r2SCAN run on tetragonal LaNiCN (P4/nmm) finished: wavelength (dip in reflectance) = 680 nm, reflectance (dip in reflectance) = 25 %
r2SCAN run on cubic CaYCuAg (F-43m) finished: wavelength (dip in reflectance) = 400 nm, reflectance (dip in reflectance) = 28 %